Simulation summary

monoclinic O₆PbRh₂Tl₂ in #12 by r2SCAN -> mean Bader basin volume V_Bader of Tl 26.1 Å3, mean Bader basin volume V_Bader of Pb 15.3 Å3, mean Bader basin volume V_Bader of Rh 12.3 Å3, mean Bader basin volume V_Bader of O 12.5 Å3